DFT results

* amorphous Cu64Y23Ti13: r2SCAN (remark: a learned potential made the glass) vibrational entropy at 300 K 4.52 k_B per atom, zero-point energy 26.8 meV/atom
* amorphous Si9Se91: r2SCAN+rVV10 (remark: a learned potential made the glass) vibrational entropy at 300 K 5.10 k_B per atom, zero-point energy 28.2 meV/atom
* a-Ge₄₄Si₂₃Se₃₃: r2SCAN+rVV10 (remark: a learned potential made the glass) vibrational entropy at 300 K 4.03 k_B per atom, zero-point energy 36.5 meV/atom
* amorphous Al50Ba24Hf18La8 oxynitride with 22% N: r2SCAN+rVV10 (remark: a learned potential made the glass) vibrational entropy at 300 K 2.44 k_B per atom, zero-point energy 72.5 meV/atom
* a-Si₅₈H₄₂ (mass density 2.048 g cm⁻³): r2SCAN+rVV10 (remark: a learned potential made the glass) vibrational entropy at 300 K 1.74 k_B per atom, zero-point energy 124 meV/atom
* amorphous 89TiO₂–11SiO₂ (mol%): r2SCAN+rVV10 (remark: a learned potential made the glass) vibrational entropy at 300 K 2.01 k_B per atom, zero-point energy 78.2 meV/atom
* amorphous Ta72Al28 oxide: r2SCAN+rVV10 (remark: a learned potential made the glass) vibrational entropy at 300 K 2.30 k_B per atom, zero-point energy 76.1 meV/atom
* amorphous In37Mg27Sn19W17 oxide: r2SCAN+rVV10 (remark: a learned potential made the glass) vibrational entropy at 300 K 2.44 k_B per atom, zero-point energy 68.1 meV/atom
* a-Ga₂₈Ge₂₈Se₄₄: r2SCAN+rVV10 (remark: a learned potential made the glass) vibrational entropy at 300 K 4.52 k_B per atom, zero-point energy 28.4 meV/atom
* amorphous 39.1Al₂O₃–37.7HfO₂–17.4SiO₂–5.8La₂O₃ (mol%): r2SCAN+rVV10 (remark: a learned potential made the glass) vibrational entropy at 300 K 1.97 k_B per atom, zero-point energy 83.2 meV/atom
* amorphous Si63B25Zn12 oxide: r2SCAN+rVV10 (remark: a learned potential made the glass; the cells have voids) vibrational entropy at 300 K 1.82 k_B per atom, zero-point energy 107 meV/atom
* amorphous 55.1SnO₂–23.2Ga₂O₃–21.7In₂O₃ (mol%): r2SCAN+rVV10 (remark: a learned potential made the glass) vibrational entropy at 300 K 2.43 k_B per atom, zero-point energy 67.2 meV/atom